- NaAgPbSe2 (space group P2/c): PET-OMat-S (machine-learned potential) cell volume V (Z = 2) 285.7 Å³
- Heusler Pd2MnSn: B3LYP cell volume V (16 atoms) 278.4 Å³
- Hg2Zn2STe3 (space group Cm): DFT-HSE06 cell volume V 474.8 Å³, number of formula units Z 2, volume per atom 29.68 Å³
- KNaTa2O6 (space group Fm-3m): DFT-r2SCAN cell volume V 501.7 Å³, number of atoms in the cell 40
- RbKCa2P2 (space group P4mm): DFT-PBEsol cell volume V 186.6 Å³, number of formula units Z 1, volume per atom 31.11 Å³
- Y2OBr2 (space group C2/m): r²SCAN+rVV10 cell volume V 507.8 Å³, number of formula units Z 4, volume per atom 25.39 Å³
- LaCu2Zn2 (space group Fmmm): PET-OMat-S (machine-learned potential) cell volume V 371.1 Å³, number of formula units Z 4
- Hf3Zr2Se7Te3 (space group P3m1): SCAN+rVV10 cell volume V 403.9 Å³, number of formula units Z 1
- LaScAl2O6 (space group I-42m): SevenNet-l3i5 (machine-learned potential) cell volume V (Z = 2) 207.8 Å³, volume per atom 10.39 Å³
- FeCo3Ga4 (space group P4/mmm): DFT-r2SCAN (remark: doubtful) cell volume V 95.81 Å³, number of formula units Z 1
- TiRh3In2 (space group P4/mmm): DFT-HSE06 cell volume V 95.03 Å³, number of atoms in the cell 6
- WS4 (space group Pmmm): r²SCAN+rVV10 cell volume V 304.9 Å³, number of formula units Z 2
- Na3CoF6 (space group P21/c): r²SCAN+U cell volume V (Z = 2) 242.8 Å³
- ZrSiC2 (space group R3m): DFT-r2SCAN cell volume V (hexagonal axes, Z = 3) 160.2 Å³
- CaCo3Cu2As3 (space group Cmcm): r²SCAN+rVV10 cell volume V 536.0 Å³, number of formula units Z 4
- ZrTi3Si3Ge (space group Pm): DFT-r2SCAN cell volume V 126.7 Å³, number of formula units Z 1